At the r2SCAN + spin-orbit coupling level, trigonal CaCd2Sb2 [P-3m1] (remark: The undoped crystal's own electrons and holes change the coefficient by 10 μV/K or more up to 10¹⁸ per cm³ at 600 K and up to 10¹⁹ at 900 K, and the second set's often at heavier doping and lower temperature too. Those values, of which some even have their sign reversed, hang on the gap, and on giving electrons and holes the same relaxation time. r2SCAN usually makes a gap too narrow. HSE06 gives these bands a gap of 0.56 eV) shows a Seebeck tensor component S_aa at room temperature without doping of -204 μV K⁻¹, a Seebeck tensor component S_aa at 600 K without doping of -233 μV K⁻¹, a Seebeck tensor component S_aa at 900 K without doping of -206 μV K⁻¹, a c-axis Seebeck coefficient α_c (undoped, T = 300 K) of 309 μV K⁻¹, a c-axis Seebeck coefficient α_c (undoped, T = 600 K) of 286 μV K⁻¹ and a c-axis Seebeck coefficient α_c (undoped, T = 900 K) of 228 μV K⁻¹.
According to r2SCAN + spin-orbit coupling, BiSb3Te3S3 [Cm] (remark: The undoped crystal's own electrons and holes change the coefficient by 10 μV/K or more up to 10¹⁸ per cm³ at 300 K, up to 10¹⁹ at 600 K and up to 10¹⁹ at 900 K, and the second set's often at heavier doping and lower temperature too. Those values, of which some even have their sign reversed, hang on the gap, and on giving electrons and holes the same relaxation time. r2SCAN usually makes a gap too narrow. HSE06 gives these bands a gap of 0.27 eV) has a Seebeck coefficient at zero doping and T = 300 K of -28 μV K⁻¹, a Seebeck coefficient at zero doping and T = 600 K of -23 μV K⁻¹ and a Seebeck coefficient at zero doping and T = 900 K of -20 μV K⁻¹.
At the r2SCAN + spin-orbit coupling level, tetragonal Sr2Ca2BiSbO [I4mm] (remark: The undoped crystal's own electrons and holes change the coefficient by 10 μV/K or more up to 10¹⁸ per cm³ at 900 K, and the second set's often at heavier doping and lower temperature too. Those values hang on the gap, and on giving electrons and holes the same relaxation time. r2SCAN usually makes a gap too narrow. HSE06 gives these bands a gap of 0.90 eV) shows a Seebeck coefficient at zero doping and T = 600 K of -99 μV K⁻¹ and a Seebeck coefficient at zero doping and T = 900 K of -76 μV K⁻¹.
According to r2SCAN + spin-orbit coupling, trigonal AgInP2Se6 [P-31c] (remark: The undoped crystal's own electrons and holes change the coefficient by 10 μV/K or more up to 10¹⁹ per cm³ at 900 K, and the second set's often at heavier doping and lower temperature too. Those values hang on the gap, and on giving electrons and holes the same relaxation time. r2SCAN usually makes a gap too narrow. HSE06 gives these bands a gap of 1.42 eV) has a Seebeck coefficient at zero doping and T = 600 K of -612 μV K⁻¹ and a Seebeck coefficient at zero doping and T = 900 K of -428 μV K⁻¹.
According to r2SCAN + spin-orbit coupling, orthorhombic LuTe3 (lutetium tritelluride) [Cmcm] (remark: The undoped crystal's own electrons and holes change the coefficient by 10 μV/K or more up to 10²⁰ per cm³ at 300 K, up to 10²¹ at 600 K and up to 10²¹ at 900 K, and the second set's often at heavier doping and lower temperature too. Those values, of which some even have their sign reversed, hang on the overlap, and on giving electrons and holes the same relaxation time. r2SCAN can close a real gap) has a Seebeck tensor component S_aa at room temperature without doping of -4 μV K⁻¹, a Seebeck tensor component S_aa at 600 K without doping of -7 μV K⁻¹ and a Seebeck tensor component S_aa at 900 K without doping of -10 μV K⁻¹.
At the r2SCAN + spin-orbit coupling level, alpha-molybdenum disilicide (remark: The undoped crystal's own electrons and holes change the coefficient by 10 μV/K or more up to 10²¹ per cm³ at 300 K, up to 10²¹ at 600 K and up to 10²¹ at 900 K, and the second set's often at heavier doping and lower temperature too. Those values hang on the overlap, and on giving electrons and holes the same relaxation time. HSE06 gives these bands no gap) shows a Seebeck tensor component S_aa at room temperature without doping of 9 μV K⁻¹, a Seebeck tensor component S_aa at 600 K without doping of 18 μV K⁻¹, a Seebeck tensor component S_aa at 900 K without doping of 27 μV K⁻¹, a c-axis Seebeck coefficient α_c (undoped, T = 300 K) of -12 μV K⁻¹, a c-axis Seebeck coefficient α_c (undoped, T = 600 K) of -24 μV K⁻¹ and a c-axis Seebeck coefficient α_c (undoped, T = 900 K) of -35 μV K⁻¹.
At the HSE06 + spin-orbit coupling level, tetragonal Ba2Ca2P2O [I4/mmm] shows a Seebeck coefficient at zero doping and T = 600 K of -177 μV K⁻¹ and a Seebeck coefficient at zero doping and T = 900 K of -175 μV K⁻¹.
At the r2SCAN + spin-orbit coupling level, orthorhombic RbY2CuS4 [Cmcm] (remark: The undoped crystal's own electrons and holes change the coefficient by 10 μV/K or more up to 10¹⁸ per cm³ at 900 K, and the second set's often at heavier doping and lower temperature too. Those values hang on the gap, and on giving electrons and holes the same relaxation time. r2SCAN usually makes a gap too narrow) shows a Seebeck tensor component S_aa at 600 K without doping of -469 μV K⁻¹, a Seebeck tensor component S_aa at 900 K without doping of -368 μV K⁻¹, an intrinsic Seebeck coefficient along the b axis at 600 K of -1057 μV K⁻¹ and an intrinsic Seebeck coefficient along the b axis at 900 K of -766 μV K⁻¹.
According to r2SCAN + spin-orbit coupling, monoclinic AuAsO3 [C2/m] (remark: The undoped crystal's own electrons and holes change the coefficient by 10 μV/K or more up to 10²⁰ per cm³ at 300 K, up to 10²⁰ at 600 K and up to 10²¹ at 900 K, and the second set's often at heavier doping and lower temperature too. Those values, of which some even have their sign reversed, hang on the overlap, and on giving electrons and holes the same relaxation time. r2SCAN can close a real gap. HSE06 gives these bands a gap of 0.30 eV) has a Seebeck coefficient at zero doping and T = 300 K of -1 μV K⁻¹, a Seebeck coefficient at zero doping and T = 600 K of -10 μV K⁻¹ and a Seebeck coefficient at zero doping and T = 900 K of -21 μV K⁻¹.
At the r2SCAN + spin-orbit coupling level, monoclinic Ag2CdGeTeSe3 [Cm] (remark: The undoped crystal's own electrons and holes change the coefficient by 10 μV/K or more up to 10¹⁸ per cm³ at 300 K, up to 10¹⁹ at 600 K and up to 10²⁰ at 900 K, and the second set's often at heavier doping and lower temperature too. Those values, of which some even have their sign reversed, hang on the gap, and on giving electrons and holes the same relaxation time. r2SCAN usually makes a gap too narrow. HSE06 gives these bands a gap of 0.65 eV) shows a S (undoped, third-best conducting axis, 300 K) of -256 μV K⁻¹, a S (undoped, third-best conducting axis, 600 K) of -161 μV K⁻¹ and a S (undoped, third-best conducting axis, 900 K) of -161 μV K⁻¹.
At the r2SCAN + spin-orbit coupling level, triclinic BaAg2SiTe3Se [P1] (remark: The undoped crystal's own electrons and holes change the coefficient by 10 μV/K or more up to 10¹⁹ per cm³ at 600 K and up to 10¹⁹ at 900 K, and the second set's often at heavier doping and lower temperature too. Those values hang on the gap, and on giving electrons and holes the same relaxation time. r2SCAN usually makes a gap too narrow. HSE06 gives these bands a gap of 0.55 eV) shows a S (undoped, third-best conducting axis, 300 K) of -34 μV K⁻¹, a S (undoped, third-best conducting axis, 600 K) of -29 μV K⁻¹ and a S (undoped, third-best conducting axis, 900 K) of -23 μV K⁻¹.
At the r2SCAN + spin-orbit coupling level, orthorhombic Cd3Zn2TeSe4 [Imm2] (remark: The undoped crystal's own electrons and holes change the coefficient by 10 μV/K or more up to 10¹⁸ per cm³ at 900 K, and the second set's often at heavier doping and lower temperature too. Those values hang on the gap, and on giving electrons and holes the same relaxation time. r2SCAN usually makes a gap too narrow. HSE06 gives these bands a gap of 1.21 eV) shows a Seebeck coefficient at zero doping and T = 600 K of -426 μV K⁻¹ and a Seebeck coefficient at zero doping and T = 900 K of -292 μV K⁻¹.
According to HSE06 + spin-orbit coupling, tetragonal LiIrSn4 [I4/mcm] has a Seebeck coefficient at zero doping and T = 300 K of -21 μV K⁻¹, a Seebeck coefficient at zero doping and T = 600 K of -19 μV K⁻¹ and a Seebeck coefficient at zero doping and T = 900 K of -14 μV K⁻¹.
According to r2SCAN + spin-orbit coupling, tetragonal In2SnTe4 [I-4] (remark: The undoped crystal's own electrons and holes change the coefficient by 10 μV/K or more up to 10¹⁹ per cm³ at 600 K and up to 10¹⁹ at 900 K, and the second set's often at heavier doping and lower temperature too. Those values, of which some even have their sign reversed, hang on the gap, and on giving electrons and holes the same relaxation time. r2SCAN usually makes a gap too narrow. HSE06 gives these bands a gap of 0.66 eV) has a Seebeck tensor component S_aa at room temperature without doping of 201 μV K⁻¹, a Seebeck tensor component S_aa at 600 K without doping of 124 μV K⁻¹, a Seebeck tensor component S_aa at 900 K without doping of 84 μV K⁻¹, a c-axis Seebeck coefficient α_c (undoped, T = 300 K) of -725 μV K⁻¹, a c-axis Seebeck coefficient α_c (undoped, T = 600 K) of -395 μV K⁻¹ and a c-axis Seebeck coefficient α_c (undoped, T = 900 K) of -289 μV K⁻¹.
At the r2SCAN + spin-orbit coupling level, monoclinic Sr2Zn2As3 [C2/m] (remark: The undoped crystal's own electrons and holes change the coefficient by 10 μV/K or more up to 10¹⁹ per cm³ at 600 K and up to 10¹⁹ at 900 K, and the second set's often at heavier doping and lower temperature too. Those values hang on the gap, and on giving electrons and holes the same relaxation time. r2SCAN usually makes a gap too narrow. HSE06 gives these bands a gap of 0.65 eV) shows an intrinsic Seebeck coefficient along the direction of highest electrical conductivity at 600 K of 42 μV K⁻¹, an intrinsic Seebeck coefficient along the direction of highest electrical conductivity at 900 K of 52 μV K⁻¹, a thermopower S at room temperature (undoped, direction of second-highest electrical conductivity) of -290 μV K⁻¹, a thermopower S at 600 K (undoped, direction of second-highest electrical conductivity) of -107 μV K⁻¹ and a thermopower S at 900 K (undoped, direction of second-highest electrical conductivity) of -36 μV K⁻¹.
According to r2SCAN + spin-orbit coupling, rhombohedral HfNI (hafnium nitride iodide) [R-3m] (remark: The undoped crystal's own electrons and holes change the coefficient by 10 μV/K or more up to 10¹⁸ per cm³ at 900 K, and the second set's often at heavier doping and lower temperature too. Those values hang on the gap, and on giving electrons and holes the same relaxation time. r2SCAN usually makes a gap too narrow. HSE06 gives these bands a gap of 1.32 eV) has a Seebeck coefficient at zero doping and T = 600 K of 146 μV K⁻¹ and a Seebeck coefficient at zero doping and T = 900 K of 76 μV K⁻¹.
According to HSE06 + spin-orbit coupling, MoO3 [P4/nmm] has a Seebeck tensor component S_aa at 600 K without doping of -515 μV K⁻¹, a Seebeck tensor component S_aa at 900 K without doping of -354 μV K⁻¹, a c-axis Seebeck coefficient α_c (undoped, T = 600 K) of 34 μV K⁻¹ and a c-axis Seebeck coefficient α_c (undoped, T = 900 K) of 286 μV K⁻¹.
At the hybrid DFT (HSE06) level, rhombohedral TlDySe2 [R-3m] shows a c-axis Seebeck coefficient α_c (undoped, T = 900 K) of 795 μV K⁻¹.
According to r2SCAN + spin-orbit coupling, Li2ZnSn [Fm-3m] (remark: The undoped crystal's own electrons and holes change the coefficient by 10 μV/K or more up to 10²¹ per cm³ at 300 K, up to 10²¹ at 600 K and up to 10²¹ at 900 K, and the second set's often at heavier doping and lower temperature too. Those values hang on the overlap, and on giving electrons and holes the same relaxation time. r2SCAN can close a real gap. HSE06 gives these bands no gap) has a Seebeck coefficient at zero doping and T = 300 K of 2 μV K⁻¹, a Seebeck coefficient at zero doping and T = 600 K of 5 μV K⁻¹ and a Seebeck coefficient at zero doping and T = 900 K of 7 μV K⁻¹.
At the r2SCAN + spin-orbit coupling level, orthorhombic Ca5Ga2Sb6 [Pbam] (remark: The undoped crystal's own electrons and holes change the coefficient by 10 μV/K or more up to 10¹⁹ per cm³ at 300 K, up to 10²⁰ at 600 K and up to 10²⁰ at 900 K, and the second set's often at heavier doping and lower temperature too. Those values, of which some even have their sign reversed, hang on the gap, and on giving electrons and holes the same relaxation time. r2SCAN usually makes a gap too narrow. HSE06 gives these bands a gap of 0.30 eV) shows a c-axis Seebeck coefficient α_c (undoped, T = 300 K) of 7 μV K⁻¹, a c-axis Seebeck coefficient α_c (undoped, T = 600 K) of 12 μV K⁻¹ and a c-axis Seebeck coefficient α_c (undoped, T = 900 K) of 19 μV K⁻¹.
At the HSE06 + spin-orbit coupling level, triclinic RhBi2 shows an intrinsic Seebeck coefficient along the direction of highest electrical conductivity at room temperature of -6 μV K⁻¹, an intrinsic Seebeck coefficient along the direction of highest electrical conductivity at 600 K of -15 μV K⁻¹, an intrinsic Seebeck coefficient along the direction of highest electrical conductivity at 900 K of -21 μV K⁻¹, a thermopower S at room temperature (undoped, direction of second-highest electrical conductivity) of 16 μV K⁻¹, a thermopower S at 600 K (undoped, direction of second-highest electrical conductivity) of 29 μV K⁻¹ and a thermopower S at 900 K (undoped, direction of second-highest electrical conductivity) of 38 μV K⁻¹.
According to r2SCAN + spin-orbit coupling, tetragonal BiOI [P4/nmm] has a Seebeck coefficient at zero doping and T = 900 K of -450 μV K⁻¹.
According to HSE06 + spin-orbit coupling, monoclinic La3Si3Cl2 [C2/m] has a Seebeck coefficient at zero doping and T = 300 K of -3 μV K⁻¹, a Seebeck coefficient at zero doping and T = 600 K of -12 μV K⁻¹ and a Seebeck coefficient at zero doping and T = 900 K of -22 μV K⁻¹.
According to r2SCAN + spin-orbit coupling, rhombohedral TlDyTe2 [R-3m] (remark: The undoped crystal's own electrons and holes change the coefficient by 10 μV/K or more up to 10¹⁸ per cm³ at 900 K, and the second set's often at heavier doping and lower temperature too. Those values hang on the gap, and on giving electrons and holes the same relaxation time. r2SCAN usually makes a gap too narrow. In the DFT code and without spin-orbit coupling, HSE06 gives these bands a gap of 0.95 eV) has a Seebeck tensor component S_aa at 600 K without doping of 26 μV K⁻¹, a Seebeck tensor component S_aa at 900 K without doping of -8 μV K⁻¹, a c-axis Seebeck coefficient α_c (undoped, T = 600 K) of 555 μV K⁻¹ and a c-axis Seebeck coefficient α_c (undoped, T = 900 K) of 392 μV K⁻¹.